First-principles data

According to SevenNet-0 (machine-learned potential), InLiO in P4/mmm has a unit cell volume of 41.57 Å³, a number of formula units Z of 1 and a volume per atom of 13.86 Å³.
According to r²SCAN, Co4PtP in P3m1 has a unit cell volume (Z = 1) of 70.08 Å³.
According to r²SCAN, Y6Co2Te in Immm has a unit cell volume (36 atoms) of 934.6 Å³.
According to AM05, Bi2O2Se in I4/mmm has a unit cell volume (Z = 2) of 182.9 Å³.
According to r²SCAN, K2CaMgF6 in Fm-3m has a unit cell volume of 587.0 Å³, a number of atoms in the cell of 40 and a volume per atom of 14.67 Å³.
At the HSE level, CaMg2WO6 in R3 shows a unit cell volume (hexagonal axes, Z = 3) of 345.8 Å³ and a volume per atom of 11.53 Å³.
At the rev-vdW-DF2 level, CdSnO2 in P4mm shows a unit cell volume (Z = 1) of 69.64 Å³.
According to RPBE, NiCu in Fdd2 has a unit cell volume (Z = 16) of 376.5 Å³.